Computed values

Sc5GaN6 (C2/m, No. 12) ((001)-plane biaxial strain: +1%) was studied in PET-MAD-S 1.6 (machine-learned potential), where its energy difference ΔE with respect to the unstrained lattice equals 3.187 meV per atom and its average in-plane stress (tensile positive) equals 4.546 GPa.
Cd5HgSSe5 (R3, No. 146) was studied in r2SCAN (remark: without LO-TO splitting), where its highest optical phonon frequency at Γ equals 258 cm-1.
P-3m1 MgI2(0001) on P42/mnm SnO2(101) was studied in r2SCAN+rVV10 with HSE06 band edges, where its valence band discontinuity ΔE_v (positive if higher in MgI2) equals 1.35 eV and its conduction band discontinuity ΔE_c (positive if higher in MgI2) equals 2.64 eV.
Within HSE06, Cr2SiO6 (Pnnm, No. 58) is found to have a largest magnitude of the magnetisation integrated over one Cr-centred atomic sphere of 1.79 Bohr magnetons.
Within HSE06, MgP (P42/mnm, No. 136) is found to have a high-frequency dielectric constant of 6.42, an optical index n of 2.53, a linear birefringence of 0.054, a normal-incidence reflectance below the band gap of 0.188 and an optical polarizability of 6.93 Å³ per formula unit.
LiLu2TaO6 (P21/c, No. 14) was studied in PBEsol, where its frequency of the lowest Γ-point optical mode (negative values denote imaginary frequencies) equals 53.74 cm-1, its average electronic part of the relative permittivity equals 4.537 and its orientationally averaged refractive index in the long-wavelength limit equals 2.130.
Within r2SCAN, TlAcTeO6 (P-31c, No. 163) is found to have an E_f of -1.85 eV per atom.
Ba3Y2TcO9 (P-3m1, No. 164) was studied in r2SCAN, where its plasma energy equals 0.29 eV, its rms Fermi velocity ⟨v_F²⟩^(1/2) equals 0.76 ×10⁵ m/s, its ρλ equals 480 ×10⁻¹⁶ Ω m², its min. plasma freq. equals 0.18 eV, its ħω_p (max) equals 0.34 eV and its ρλ product along the best axis equals 385 ×10⁻¹⁶ Ω m².
Within r2SCAN+rVV10 with HSE06 band edges, P42/nmc ZrO2(100) on Pa-3 MgSe2(110) is found to have a valence band discontinuity ΔE_v (positive if higher in ZrO2) of -2.97 eV and a conduction band discontinuity ΔE_c (positive if higher in ZrO2) of 0.0528 eV.
Co2Pt8ZnCd (I4/mmm, No. 139) was studied in MACE-MPA-0 (machine-learned potential), where its volume per atom equals 15.0 Å³/atom.
AgNiTe2 (R-3m, No. 166) was studied in r2SCAN, where its plasma energy equals 5.38 eV, its rms Fermi velocity ⟨v_F²⟩^(1/2) equals 6.88 ×10⁵ m/s, its ρλ equals 12.6 ×10⁻¹⁶ Ω m², its min. plasma freq. equals 4.58 eV, its ħω_p (max) equals 5.74 eV and its ρλ product along the best axis equals 11.1 ×10⁻¹⁶ Ω m².
BaRh2Ge2 (I4/mmm, No. 139) was studied in PBEsol, where its E_f equals -0.77 eV per atom.